Within r²SCAN, ScRu2Sn (P4/mmm) is found to have a formation energy of -0.45 eV per atom. Cr2Rh5Ir (Pbam) was studied in r²SCAN, where its formation energy equals -0.17 eV per atom. Within PBEsol, ScInGaN3 (P3m1) is found to have a formation energy of -0.68 eV per atom. Within r²SCAN, Ca2Cu2As3 (Cmcm) is found to have a formation energy of -0.71 eV per atom. Within r2SCAN+rVV10, Cd3In2F8 (C2/m) is found to have a formation energy of -2.21 eV per atom. Tl4HgI6 (P4/mnc) was studied in r2SCAN+rVV10, where its formation energy equals -0.64 eV per atom. Within HSE06, Zn2GeS4 (I-4) is found to have a formation energy of -0.70 eV per atom. Within PBEsol, BaNi3O4 (Cmmm) is found to have a formation energy of -1.24 eV per atom.